Computed values

formula; symmetry; case; theory; band gap in RPBE [eV]
Ba3Ac2Sb2Se3; R3m; compare: mixture; RPBE; 0.47